Computed values

Formula & Space group & System & Functional & Hole mass (harmonic mean over directions) [m_e] \\
\hline
GeSc₂Te₄ & I-4, #82 & at the lattice parameters of GeIn₂Te₄ & WC & 0.738 \\